formula, symmetry, method, remark, result
cubic hafnium tantalum fluoride HfTaF6, Fm-3m, vdW-DF3-opt2, "doubtful: a missing or small moment may come from starting with too little spin, or none", volume of the conventional unit cell 562.4 Å³; number of atoms in the cell 32
tetragonal intermetallic TiAgZnIn, P4mm, DFT-r2SCAN, -, volume of the conventional unit cell 69.80 Å³; number of atoms in the cell 4; volume per atom 17.45 Å³
orthorhombic intermetallic Ti2Sn3, Cmce, DFT-r2SCAN, -, volume of the conventional unit cell 837.6 Å³; number of atoms in the cell 40
trigonal Sb3TeBr7, P3m1, vdW-DF3-opt2, -, volume of the conventional unit cell (11 atoms) 365.1 Å³; volume per atom 33.19 Å³
MnFePdNi, P4mm, SevenNet-0 (machine-learned potential), -, volume of the conventional unit cell 52.16 Å³; number of formula units Z 1
orthorhombic intermetallic Ni2Rh, Immm, DFT-r2SCAN, -, volume of the conventional unit cell (Z = 2) 70.92 Å³
tetragonal calcium nickel copper silicide Ca2NiCu3Si4, P-4m2, DFT-r2SCAN, -, volume of the conventional unit cell (Z = 1) 157.9 Å³
monoclinic neodymium scandium telluride NdScTe3, C2/c, DFT-r2SCAN, -, volume of the conventional unit cell (Z = 4) 700.6 Å³